First-principles data

formula & space group & method & result \\
\hline
Zr3Ni2In3 & P-62m & r²SCAN & volume of the unit cell (Z = 1) 152.6 Å³ \\
tetragonal Cs₂NaAsBr₂Cl₄ & #139 & r²SCAN & volume of the unit cell 619.5 Å³; number of formula units Z 2 \\
orthorhombic NiFeGaO₄ & #74 & r2SCAN+U & volume of the unit cell 287.6 Å³; number of atoms in the cell 28 \\
tetragonal HfGeO₄ & #115 & LDA & volume of the unit cell (6 atoms) 60.65 Å³ \\